Computed values

Compound & Symmetry & Theory & Elastic shear modulus [GPa] & Young modulus [GPa] & Negative ratio of transverse to axial strain & ρ [g/cc] & Bulk modulus −V(∂P/∂V) [GPa] & Elastic anisotropy (universal index) \\
\hline
C12H13NO & P21 & r2SCAN+rVV10 & 5.8 & 15.0 & 0.30 & 1.34 & 12.2 & 0.95 \\
Sn2YLa3 & Ibam & r²SCAN & 23.4 & 60.5 & 0.29 & 6.13 & 47.2 & 0.24 \\